crystal	symmetry	theory	result
orthorhombic Al2In5NAs6	Imm2	DFT-PBEsol	conventional cell volume 684.3 Å³; number of atoms in the cell 28; volume per atom 24.44 Å³
cubic ordered Cd0.25Zn0.75S	P-43m	DFT (r2SCAN)	volume of the unit cell (8 atoms) 167.4 Å³
monoclinic Sb4O4SeTe	C2/m	MACE-MPA-0 (machine-learned potential)	unit-cell volume 370.7 Å³; number of formula units Z 2
trigonal GeBi2Sb2S7	P-3m1	rev-vdW-DF2	conventional cell volume 291.2 Å³; number of formula units Z 1
orthorhombic In4Zn2Ag6La	Ibam	DFT (r2SCAN)	unit cell volume (Z = 4) 1075 Å³
tetragonal GaAlRb2O4	I-4m2	SevenNet-0+D3(BJ) (machine-learned potential)	unit-cell volume 278.1 Å³; number of formula units Z 2
trigonal Al2Pt2LaMg	P-3m1	r2SCAN+SOC	cell volume V 118.3 Å³; number of atoms in the cell 6
cubic AuScCa2S6	Fm-3m	PET-OMat-S (machine-learned potential)	unit-cell volume 917.6 Å³; number of formula units Z 4
orthorhombic Al2Pd2Ca3	Pbcm	DFT (r2SCAN)	volume of the unit cell 653.5 Å³; number of formula units Z 4
CaMg2Hf9O3	P-3m1	MACE-MPA-0 (machine-learned potential)	unit cell volume 273.7 Å³; number of atoms in the cell 15
monoclinic K2GeBr3Cl2I	Cm	PET-OMat-S (machine-learned potential)	unit-cell volume (Z = 2) 610.6 Å³
orthorhombic Pt7Sc2Eu2Si2	Pbam	PBE+U	unit cell volume (Z = 2) 472.7 Å³
monoclinic AuLa2P2O	C2/m	DFT-PBEsol	cell volume V 489.3 Å³; number of formula units Z 4
trigonal LiSb4Se7	P-3m1	r2SCAN+rVV10	volume of the conventional unit cell (Z = 1) 305.2 Å³; volume per atom 25.43 Å³
LaPO4	P21/c	DFT (r2SCAN)	unit-cell volume 308.6 Å³; number of formula units Z 4
SrF2	Pnma	r2SCAN+rVV10	unit cell volume (12 atoms) 173.2 Å³; volume per atom 14.43 Å³
monoclinic Cr2PbSe4	P2/m	r2SCAN+rVV10	unit-cell volume (Z = 1) 166.5 Å³
monoclinic In2Mg2O5	C2/m	SevenNet-l3i5+D3(BJ) (machine-learned potential)	unit-cell volume 431.7 Å³; number of atoms in the cell 36
monoclinic Al3Pt2SrBa	Cm	PET-OMat-S (machine-learned potential)	unit cell volume 328.3 Å³; number of atoms in the cell 14
orthorhombic Ba2Br5	Ibam	DFT (r2SCAN)	volume of the unit cell 928.5 Å³; number of atoms in the cell 28
Gd3RuO7	Cmcm	PET-OMat-S (machine-learned potential)	unit cell volume 588.9 Å³; number of formula units Z 4
hexagonal FeVP	P63/mmc	DFT (LDA)	conventional cell volume (Z = 2) 64.72 Å³
monoclinic WP2 (tungsten diphosphide)	C2/m	DFT-PBE	unit cell volume (12 atoms) 178.2 Å³; volume per atom 14.85 Å³
rhombohedral CuYO3	R-3c	SevenNet-0 (machine-learned potential)	conventional cell volume (hexagonal axes) 329.2 Å³; number of atoms in the cell 30